Simulation summary

| compound | symmetry | system | method | average volume per atom [Å^3/atom] |
|---|---|---|---|---|
| InO | I4/mmm, #139 | at p = 2 GPa | PET-OMat-S (machine-learned potential) | 18.5 |